Simulation summary

Calculations on a Cr-for-Nb substitution in VTa2NbC4 (vanadium tantalum niobium carbide) (R-3m, no. 166) (substituted fraction x = 1/4) with r2SCAN+rVV10 (remark: doubtful) yield an average DOS within approximately ±0.4 eV of the Fermi level of 0.351 states/eV per atom, a spin polarization near the Fermi level of -2.65 %, a net spin magnetization integrated over the cell of 2.492 μ_B and a largest local magnetic moment (spin contribution) of 2.221 μ_B.
With r2SCAN meta-GGA, we obtain for Ti9InGa2 (P4/mmm) a bulk modulus of 111 GPa.